Calculated properties

HSE06 run on CuIn₃Sb₂Te₂ in P4̄m2, carriers: electrons finished: least vertical distance from the electrons' band to the next, near its edge, in HSE06, up to 5 eV = 1.39 eV
HSE06 run on Mg₂In₂SeS₄ in P3̄m1 finished: least vertical distance from the electrons' band to the next, near its edge, in HSE06, up to 5 eV = 0.72 eV, limited density-of-states mass of the electrons in HSE06 = 0.21 mₑ